{"compound": "FeCo2CSn", "space_group": "P4/mmm, No. 123", "method": "PBE", "conventional cell volume [Å³]": 57.41, "number of formula units Z": 1}
{"compound": "Au2CdSiTe4", "space_group": "I-4", "method": "PBEsol", "volume of the conventional unit cell (Z = 2) [Å³]": 481.8}
{"compound": "Zn3Se2Te", "space_group": "P3m1, No. 156", "method": "HSE06", "volume of the unit cell (Z = 1) [Å³]": 150.1}
{"compound": "CdCa3", "space_group": "Pm-3m, No. 221", "method": "PBEsol", "unit cell volume [Å³]": 130.3, "number of atoms in the cell": 4}